DFT results

At the r2SCAN meta-GGA level, Pt$_{3}$CuAg$_{2}$ [P$\bar{3}$m1] shows a reflectance at 450 nm of 55 %, a reflectance at 550 nm of 61 %, a reflectance at 633 nm of 66 % and a reflectance at 650 nm of 67 %.
At the r2SCAN meta-GGA level, Y$_{3}$Rh$_{2}$Ir [P4/mmm] shows a reflectance at 450 nm of 31 %, a reflectance at 550 nm of 48 %, a reflectance at 633 nm of 60 % and a reflectance at 650 nm of 62 %.
At the r2SCAN+rVV10 level, Y$_{9}$C$_{4}$OI$_{8}$ [Pmmn] shows a reflectance at 450 nm of 22 %, a reflectance at 550 nm of 23 %, a reflectance at 633 nm of 21 % and a reflectance at 650 nm of 21 %.
At the r2SCAN meta-GGA level, Ir$_{5}$In$_{6}$ [Immm] shows a reflectance at 450 nm of 44 %, a reflectance at 550 nm of 47 %, a reflectance at 633 nm of 55 % and a reflectance at 650 nm of 58 %.
At the r2SCAN meta-GGA level, Nb2VW [Fm-3m] shows a reflectance at 450 nm of 54 %, a reflectance at 550 nm of 56 %, a reflectance at 633 nm of 56 % and a reflectance at 650 nm of 56 %.
According to r2SCAN meta-GGA, Mg$_{6}$Pt$_{2}$Au [P$\bar{3}$m1] has a reflectance at 450 nm of 64 %, a reflectance at 550 nm of 70 %, a reflectance at 633 nm of 75 % and a reflectance at 650 nm of 75 %.
According to r2SCAN meta-GGA, La2ZnGa [P4/mmm] has a reflectance at 450 nm of 61 %, a reflectance at 550 nm of 62 %, a reflectance at 633 nm of 60 % and a reflectance at 650 nm of 60 %.
According to r2SCAN meta-GGA, La$_{2}$ZnSn [P4/mmm] has a reflectance at 450 nm of 52 %, a reflectance at 550 nm of 56 %, a reflectance at 633 nm of 58 % and a reflectance at 650 nm of 58 %.